Calculated properties

1. Ca$_{3}$Al$_{2}$Sb$_{4}$ (Pnnm, no. 58): r2SCAN+rVV10 energy above the hull (EAH) 4 meV per atom, cohesive energy 3.65 eV per atom, mass density 4.22 g/cm3, energy of formation including the spin-orbit interaction -0.841 eV per atom